DFT results

Within PET-MAD-S 1.6 (machine-learned potential), triclinic LuO₂ [P1̄] is found to have a V/N of 12 Å^3/atom. Within r2SCAN, hexagonal B₆MgSc₂ [P6/mmm] is found to have an incompressibility of 182 GPa. Within r2SCAN+rVV10, Cs2TlCa2Cl7 [I4/mmm] is found to have an E_hull of 44 meV per atom, a crystal binding energy relative to isolated atoms of 3.86 eV/atom, a calculated density of 3.41 g cm⁻³ and a ΔH_f (incl. SOC) of -2.384 eV/atom. Fm-3m Pb(110) on R-3 CaPtF6(11-20), fit 2 was studied in r2SCAN+rVV10 (remark: this method failed a lab check: work of separation), where its work of separation equals 1.16 J m⁻². Within r2SCAN, rhombohedral Fe₆Ge₄Tb [R3̄m] is found to have a modulus of rigidity (G) of 63 GPa and an E of 164 GPa. Within HSE06, K3Cr(PO4)2 [C2/m] is found to have a calculated band-gap energy of 5.0 eV. Within r2SCAN, monoclinic Mg₂NiSi₂ [C2/m] is found to have an electric field gradient V_zz at Ni of 2.29 ×10²¹ V/m², a Ni quadrupolar asymmetry parameter η_Q of 0.56, a Ni quadrupolar coupling constant C_Q (absolute value) of 8.98 MHz and a Ni NQR frequency ν_NQR (highest line) of 4.72 MHz. Pm-3n V3Sb(110) on Pm-3m NiAl(110) was studied in r2SCAN+rVV10, where its work of separation equals 4.26 J m⁻², its shortest distance across the interface equals 2.50 angstrom and its ΔΦ (film relative to the substrate) equals -1.06 eV.